Formula & System & Theory & E$_{strain}$ [meV per atom] & Applied uniaxial stress (σ > 0 for tension) [GPa] \\
\hline
alpha-AlLiO$_2$ & uniaxially strained by -1.5% along [0001] & PET-OMat-S (machine-learned potential) & 1.412 & -3.687 \\